Within r2SCAN+rVV10, RbTlCdBr₆ (No. 149) is found to have an energy offset between the first and second valence bands of 0.00 eV.

half-Heusler LuPtBi (No. 216) was studied in r2SCAN+rVV10, corrected for spin-orbit coupling, where its ΔHf equals -1.04 eV per atom.

Within r2SCAN meta-GGA, Ti₅N₃H₂ (No. 166) is found to have an ε2^inter(3 eV) of 9.8 and an ε2^inter(5 eV) of 4.8.

Within r2SCAN meta-GGA, CaAc₂HfO₆ (No. 14) is found to have an O 2p electron count per atom (filled states) of 4.9 and a centroid of the occupied O 2p PDOS (E_VBM = 0) of -1.39 eV.

Ca4MgZnIn2 (R-3m) was studied in r2SCAN meta-GGA, where its Drude plasma frequency equals 4.17 eV, its Fermi velocity vF (rms) equals 6.65 ×10⁵ m/s, its ρλ equals 19.4 ×10⁻¹⁶ Ω m², its minimum plasma frequency equals 4.16 eV, its maximum plasma energy ħω_p equals 4.18 eV and its resistivity scaling figure of merit ρλ for the best axis equals 19.0 ×10⁻¹⁶ Ω m².

BaAg₆Au₆ (No. 71) was studied in r2SCAN meta-GGA, where its Re εr at 633 nm wavelength equals -14 and its imaginary part of the dielectric function at 633 nm equals 11.

Within r2SCAN meta-GGA, Ca₂Rh₄InSb₃ (No. 115) is found to have an unscreened Drude plasma energy of 3.57 eV, a lowest unscreened intraband plasma energy over electric-field directions of 3.02 eV, an energy of the lowest-lying plasmon of 13.96 eV, a plasmonic FOM (−Re ε/Im ε) at 633 nm of 0.33, a total solar absorptance of an opaque surface of 41 % and a VLT (10 nm film) of 36 %.

Within r2SCAN meta-GGA, NaNbO3 (C2/c) is found to have a net spin moment of 0.00 μB per atom.

Ni2Ge3O8 (C2/m) was studied in HSE06 hybrid DFT, where its volume per atom equals 10.2 Å³/atom.

Ag₅Pd₂F₁₂ (No. 2) was studied in r2SCAN meta-GGA, where its mean net atomic charge of Ag from Bader analysis equals 0.93 e, its mean net atomic charge of Pd from Bader analysis equals 1.55 e and its mean net atomic charge of F from Bader analysis equals -0.64 e.

Within HSE06 hybrid DFT, S in place of Si at the interface of Ti5Si3(10-11) on Si(001) (1.69×10¹⁴ per cm²) (remark: another sort of site lies lower; a lone dopant may differ; an idealized interface; the same calculation in r2SCAN failed its lab check) is found to have a barrier height for electrons (ΦB,n) of 0.22 eV and a p-type SBH of 0.93 eV.

Within HSE06 hybrid DFT, Cd₂Sn₂AsP₃ (No. 5) is found to have a volume per atom of 26.2 Å³/atom.

Ca₂AgSbO₆ (No. 11) was studied in r2SCAN shifted to the HSE06 gap, where its calculated onset energy in excess of the band gap Eg equals 0.03 eV, its energy at which direct absorption first reaches 10 per micrometre equals 2.04 eV and its ideal PCE at 0.5 μm absorber thickness (direct transitions only) equals 26.6 %.

Sr₄AsPCl₂ (No. 10) was studied in r2SCAN+rVV10 shifted to the HSE06 gap, where its calculated onset energy in excess of the band gap Eg equals 0.20 eV, its energy at which direct absorption first reaches 10 per micrometre equals 2.55 eV, its α_dir(589 nm) equals 0.32 per μm and its ideal PCE at 0.5 μm absorber thickness (direct transitions only) equals 17.7 %.

Ba2NbO(PO4)2F (P21) was studied in r2SCAN meta-GGA, where its highest longitudinal-optic (LO) polar mode frequency equals 1176 cm⁻¹.

Within r2SCAN meta-GGA, Mg₃In₂Ga₄ (No. 15) is found to have a worst-axis ρ0λ of 15.8 ×10⁻¹⁶ Ω m².